Calculated properties

Q: What does r²SCAN give for Ta3Ni2Pt3 [#71]?
A: The orbital-resolved DOS at EF for Ta 5d (eV⁻¹ per Ta atom) is 0.93, the orbital-resolved DOS at EF for Ni 3d (eV⁻¹ per Ni atom) is 0.90 and the orbital-resolved DOS at EF for Pt 5d (eV⁻¹ per Pt atom) is 0.35.

Q: What does r²SCAN give for MnNiZn2 [Fm-3m]?
A: The orbital-resolved DOS at EF for Mn 3d (eV⁻¹ per Mn atom) is 0.39, the orbital-resolved DOS at EF for Ni 3d (eV⁻¹ per Ni atom) is 0.44 and the orbital-resolved DOS at EF for Zn 3d (eV⁻¹ per Zn atom) is 0.008.

Q: What does r2SCAN+rVV10 give for Mn2Se3 [#166]?
A: The orbital-resolved DOS at EF for Mn 3d (eV⁻¹ per Mn atom) is 0.13 and the orbital-resolved DOS at EF for Se 4p (eV⁻¹ per Se atom) is 0.27.

Task: estimate the r²SCAN result for Ti5FeNi4 [#123].
Answer: orbital-resolved DOS at EF for Ti 3d (eV⁻¹ per Ti atom) 0.82, orbital-resolved DOS at EF for Fe 3d (eV⁻¹ per Fe atom) 0.50 and orbital-resolved DOS at EF for Ni 3d (eV⁻¹ per Ni atom) 0.51

Q: What does r²SCAN give for Sr6RhGa2 [#189]?
A: The orbital-resolved DOS at EF for Sr 4d (eV⁻¹ per Sr atom) is 0.31, the orbital-resolved DOS at EF for Rh 4d (eV⁻¹ per Rh atom) is 0.062, the orbital-resolved DOS at EF for Ga 4s (eV⁻¹ per Ga atom) is 0.023 and the orbital-resolved DOS at EF for Ga 4p (eV⁻¹ per Ga atom) is 0.79.

Q: What does r²SCAN give for Ta5Nb2V [#55]?
A: The orbital-resolved DOS at EF for Ta 5d (eV⁻¹ per Ta atom) is 1.01, the orbital-resolved DOS at EF for Nb 4d (eV⁻¹ per Nb atom) is 0.94 and the orbital-resolved DOS at EF for V 3d (eV⁻¹ per V atom) is 0.98.

Q: What does r²SCAN give for Mg3Cu2Al [#227]?
A: The orbital-resolved DOS at EF for Cu 3d (eV⁻¹ per Cu atom) is 0.070 and the orbital-resolved DOS at EF for Al 3p (eV⁻¹ per Al atom) is 0.41.

Task: estimate the r2SCAN+rVV10 result for La4SnAs2 [I-42d].
Answer: orbital-resolved DOS at EF for La 5d (eV⁻¹ per La atom) 1.28, orbital-resolved DOS at EF for La 4f (eV⁻¹ per La atom) 0.11, orbital-resolved DOS at EF for Sn 5s (eV⁻¹ per Sn atom) 0.008, orbital-resolved DOS at EF for Sn 5p (eV⁻¹ per Sn atom) 0.17, orbital-resolved DOS at EF for As 4s (eV⁻¹ per As atom) 0.010 and orbital-resolved DOS at EF for As 4p (eV⁻¹ per As atom) 0.11

Task: estimate the r²SCAN result for CaCrAl11 [#12].
Answer: orbital-resolved DOS at EF for Ca 3d (eV⁻¹ per Ca atom) 0.26, orbital-resolved DOS at EF for Cr 3d (eV⁻¹ per Cr atom) 0.90 and orbital-resolved DOS at EF for Al 3p (eV⁻¹ per Al atom) 0.21

Q: What does r²SCAN give for FeNiRh2 [#123]?
A: The orbital-resolved DOS at EF for Fe 3d (eV⁻¹ per Fe atom) is 0.41, the orbital-resolved DOS at EF for Ni 3d (eV⁻¹ per Ni atom) is 0.93 and the orbital-resolved DOS at EF for Rh 4d (eV⁻¹ per Rh atom) is 1.01.

Task: estimate the r²SCAN result for Ti3Nb3Au2 [#155].
Answer: orbital-resolved DOS at EF for Ti 3d (eV⁻¹ per Ti atom) 0.54, orbital-resolved DOS at EF for Nb 4d (eV⁻¹ per Nb atom) 0.67 and orbital-resolved DOS at EF for Au 5d (eV⁻¹ per Au atom) 0.11

Task: estimate the r²SCAN result for Sc2Rh6C [#225].
Answer: orbital-resolved DOS at EF for Sc 3d (eV⁻¹ per Sc atom) 0.19, orbital-resolved DOS at EF for Rh 4d (eV⁻¹ per Rh atom) 0.67 and orbital-resolved DOS at EF for C 2p (eV⁻¹ per C atom) 0.11

Task: estimate the r²SCAN result for Y3MoC3 [#63].
Answer: orbital-resolved DOS at EF for Y 4d (eV⁻¹ per Y atom) 0.51, orbital-resolved DOS at EF for Mo 4d (eV⁻¹ per Mo atom) 0.38 and orbital-resolved DOS at EF for C 2p (eV⁻¹ per C atom) 0.087

Task: estimate the r²SCAN result for Mg3Zn8Sn [#156].
Answer: orbital-resolved DOS at EF for Zn 3d (eV⁻¹ per Zn atom) 0.007, orbital-resolved DOS at EF for Sn 5s (eV⁻¹ per Sn atom) 0.057 and orbital-resolved DOS at EF for Sn 5p (eV⁻¹ per Sn atom) 0.31

Task: estimate the r²SCAN result for NiZnGa [#38].
Answer: orbital-resolved DOS at EF for Ni 3d (eV⁻¹ per Ni atom) 0.54, orbital-resolved DOS at EF for Zn 3d (eV⁻¹ per Zn atom) 0.010, orbital-resolved DOS at EF for Ga 4s (eV⁻¹ per Ga atom) 0.049 and orbital-resolved DOS at EF for Ga 4p (eV⁻¹ per Ga atom) 0.40

Task: estimate the r²SCAN result for Li6Eu5Sn9 [Cmcm].
Answer: orbital-resolved DOS at EF for Eu 5d (eV⁻¹ per Eu atom) 0.31, orbital-resolved DOS at EF for Eu 4f (eV⁻¹ per Eu atom) 0.64, orbital-resolved DOS at EF for Sn 5s (eV⁻¹ per Sn atom) 0.011 and orbital-resolved DOS at EF for Sn 5p (eV⁻¹ per Sn atom) 0.19